Simulation summary

| compound | space group | method | remark | result |
|---|---|---|---|---|
| Nb<sub>3</sub>Cr | Fm-3m, No. 225 | MACE-MPA-0 (machine-learned potential) | - | unit cell volume (Z = 4) 263.2 Å³ |
| Cd<sub>2</sub>OS | Pmn2<sub>1</sub>, No. 31 | HSE06 | - | cell volume V (8 atoms) 161.5 Å³ |
| B-tantala | - | PBE | - | cell volume (28 atoms) 347.6 Å³; volume per atom 12.41 Å³ |
| LiGaS2 | P3m1 | LDA | - | unit cell volume 76.71 Å³; number of formula units Z 1 |
| Bi<sub>2</sub>SbTe | R-3m, No. 166 | PET-MAD-S 1.6 (machine-learned potential) | doubtful: it relaxed to a cell whose proportions differ from the given one's by over 8% | unit cell volume (hexagonal axes, Z = 3) 391.7 Å³ |
| SrHgSn | P6<sub>3</sub>mc, No. 186 | LDA | - | unit cell volume 162.0 Å³; number of atoms in the cell 6 |
| Mo8Sn | I4/mmm | PBEsol | - | unit cell volume (Z = 2) 288.2 Å³; volume per atom 16.01 Å³ |
| Li2MgTl | Fm-3m | r²SCAN | - | unit cell volume 301.4 Å³; number of atoms in the cell 16 |
| RuOI<sub>2</sub> | Immm, No. 71 | r2SCAN+rVV10 | - | unit cell volume 195.5 Å³; number of atoms in the cell 8 |
| KRbCaZn2Se4 | Cm | SevenNet-l3i5+D3(BJ) (machine-learned potential) | - | unit cell volume (18 atoms) 482.9 Å³; volume per atom 26.83 Å³ |
| Pd<sub>4</sub>AuIn | P-1, No. 2 | MACE-MPA-0 (machine-learned potential) | - | unit cell volume 99.19 Å³; number of atoms in the cell 6 |
| ordered InP<sub>0.4</sub>As<sub>0.4</sub>Sb<sub>0.2</sub> | Cm, No. 8 | r2SCAN+D3(BJ)-ATM | - | conventional cell volume (20 atoms) 564.3 Å³ |
| KCN | Pmmn | r2SCAN+D4 | - | volume of the conventional unit cell (6 atoms) 134.9 Å³; volume per atom 22.48 Å³ |
| D022 niobium trialuminide | I4/mmm, No. 139 | MACE-MPA-0 (machine-learned potential) | - | unit-cell volume (Z = 2) 123.8 Å³ |
| Pt8In | I4/mmm | r²SCAN | - | unit cell volume 282.1 Å³; number of formula units Z 2; volume per atom 15.67 Å³ |
| CsLiAu2Cl6 | I-4m2 | PBEsol | - | conventional cell volume 553.3 Å³; number of formula units Z 2; volume per atom 27.66 Å³ |